According to HSE06, the point defect V_S in Nb2PS10 (P2_12_12) (site 4c at 0.17 0.11 0.6) (remark: From another starting structure this defect rearranged the whole cell, so a lower form exists, its energies are upper limits, and its levels may be wrong) has a (+/0) level relative to the valence band maximum of 0.02 eV, a (+/0) level's depth below the conduction band minimum of 2.34 eV, a (0/−) level relative to the valence band maximum of 2.24 eV and a (0/−) level's depth below the conduction band minimum of 0.12 eV. According to r2SCAN, Ti4InC3 (P63/mmc) has an interband part of Im ε(ω) at a photon energy of 3 eV of 18 and an interband part of Im ε(ω) at a photon energy of 5 eV of 12. At the r2SCAN with HSE06 band edges level, the point defect Li_Sr in beta-strontium imide (in the growth that favours it most) (remark: further charges may be stable) shows a ΔH_f (E_F = E_VBM + E_g/2) of 0.95 eV. At the r2SCAN level, the (100) surface of Co2TaAl (Fm-3m) (ending in 2 Co over TaAl) shows a work function Φ of 4.2 eV.